1. LuNaSiO4 (Pnma): HSE06 cell volume V (Z = 4) 357.0 Å³
2. ordered InCl0.6I0.4 (C2/m): MACE-MPA-0 (machine-learned potential) volume of the conventional unit cell 773.6 Å³, number of atoms in the cell 20
3. SnPb3SeTe2S (Fmm2): PBEsol cell volume V 1893 Å³, number of formula units Z 8
4. AuRhNb6 (Pm-3): MS-PBEl cell volume 137.8 Å³, number of formula units Z 1
5. ZnTaWO6 (Cmmm): r2SCAN volume of the unit cell 401.4 Å³, number of formula units Z 4, volume per atom 11.15 Å³
6. Al6As (R-3m): PBE volume of the unit cell (hexagonal axes) 1062 Å³, number of formula units Z 6
7. Al5W3B (Cmcm): r2SCAN cell volume V 501.1 Å³, number of formula units Z 4, volume per atom 13.92 Å³
8. Zn4SiGe3As8 (C2): SevenNet-l3i5 (machine-learned potential) cell volume V (32 atoms) 749.6 Å³
9. IrBa4O6 (R-3c): r2SCAN unit cell volume (hexagonal axes) 1150 Å³, number of atoms in the cell 66
10. BeZnSiO4 (I212121): HSE06 conventional cell volume 268.5 Å³, number of atoms in the cell 28
11. SnHfS2Te2 (Pm): LDA unit cell volume (6 atoms) 159.1 Å³
12. Mn2GdH6 (F-43m): r2SCAN volume of the unit cell (Z = 4) 300.6 Å³
13. Ti3CoLi2O8 (R-3m): PBE+U cell volume V (hexagonal axes) 454.0 Å³, number of atoms in the cell 42
14. Sn2Sr3O7 (I4/mmm): r2SCAN cell volume (Z = 2) 341.3 Å³
15. ZrCoRhIn (F-43m): r2SCAN cell volume V (Z = 4) 262.1 Å³, volume per atom 16.38 Å³
16. FePb2H6 (Fm-3m): r2SCAN unit cell volume (36 atoms) 397.4 Å³, volume per atom 11.04 Å³
17. Ca3N2 (C2/m): PBEsol volume of the conventional unit cell 503.5 Å³, number of formula units Z 6, volume per atom 16.78 Å³
18. SnSe2 (Fdd2): PBEsol cell volume (Z = 8) 726.9 Å³
19. Ba2CuP2O8 (C2/m): r2SCAN cell volume V (26 atoms) 416.8 Å³
20. ordered Co2Ge0.5Si0.5 (Pbam): r2SCAN volume of the unit cell 264.0 Å³, number of atoms in the cell 24
21. HfScGe2N5 (C2/m): r2SCAN volume of the conventional unit cell 503.6 Å³, number of formula units Z 4
22. SrCu2Ga2 (P4/nmm): r2SCAN unit-cell volume (Z = 2) 188.1 Å³
23. AlGaBSb3 (Imm2): LDA unit cell volume 291.5 Å³, number of atoms in the cell 12, volume per atom 24.29 Å³
24. monoclinic Ga2S3: r2SCAN unit-cell volume (Z = 4) 439.5 Å³
25. Ta2C (Pnnm): HSE06 volume of the conventional unit cell (Z = 2) 82.24 Å³
26. AuPt2Ni (P4/mmm): r2SCAN unit cell volume (Z = 1) 59.04 Å³, volume per atom 14.76 Å³
27. ordered Ba5Sb0.5P3.5 (C2): r2SCAN unit cell volume (36 atoms) 1226 Å³
28. Li13Si3 (C2/m): PBE unit cell volume 485.4 Å³, number of atoms in the cell 32, volume per atom 15.17 Å³
29. Rh2P (Pnma): PET-OMat-S (machine-learned potential) volume of the unit cell (12 atoms) 162.1 Å³
30. Zn2Co3B2 (Cmmm): PBEsol unit cell volume 133.9 Å³, number of formula units Z 2
31. WAs2 (I4/mmm): PBE+D3(BJ) conventional cell volume (Z = 2) 103.7 Å³
32. NaLaTi2O6 (R3): rev-vdW-DF2 unit cell volume (hexagonal axes) 348.3 Å³, number of atoms in the cell 30